Simulation summary

At the HISS level, monoclinic MnSn$_2$Te$_4$ (C2/m) (remark: doubtful: it relaxed to a cell whose proportions differ from the given one's by over 8%) shows a unit cell volume of 435.7 Å³ and a number of atoms in the cell of 14.
At the PET-OMat-S (machine-learned potential) level, Ti4H5 (P-42m) shows a cell volume (9 atoms) of 82.25 Å³.
At the vdW-DF level, Cu3AgI4 (P-43m) shows a cell volume V (8 atoms) of 266.6 Å³.
At the r2SCAN level, hexagonal Pd$_3$Sc$_3$Ge$_2$Si (P$\bar{6}$2m) shows a unit cell volume (Z = 1) of 151.0 Å³.
According to PBEsol, YRh2Zn4 (P42/mnm) has a cell volume of 223.0 Å³, a number of atoms in the cell of 14 and a volume per atom of 15.93 Å³.
At the PET-MAD-S 1.6+D3(BJ) (machine-learned potential) level, monoclinic HgCd$_3$Mg$_2$Te$_6$ (C2) shows a unit cell volume (Z = 2) of 817.2 Å³.
According to r2SCAN+rVV10, AgBi3S5 (C2/m) has a conventional cell volume (Z = 4) of 880.6 Å³ and a volume per atom of 24.46 Å³.
At the MACE-MPA-0 (machine-learned potential) level, WRe4Al (F-43m) shows a unit cell volume (Z = 4) of 375.3 Å³ and a volume per atom of 15.64 Å³.